Computed values

[HSE06] ScZrRuAu in P4mm: density of states within about 0.2 eV of the Fermi level = 0.489 states/eV per atom
[PBEsol] La6PSb5(010) surface in C2/m, #12, 6.8-Å-thick slab (remark: doubtful): density of states within about 0.2 eV of the Fermi level = 0.643 states/eV per atom
[vdW-DF-cx] GaMg in C2/m, #12: density of states within about 0.2 eV of the Fermi level = 0.374 states/eV per atom, mean Fermi velocity = 10.68 10⁵ m/s
[LDA] BeFe2Si in Fm-3m, on the lattice of CoFe2Si: density of states within about 0.2 eV of the Fermi level = 1.090 states/eV per atom, mean Fermi velocity = 3.090 10⁵ m/s, spin polarisation near the Fermi level = -40.10 %, largest spin moment on one atom = 0.503 μB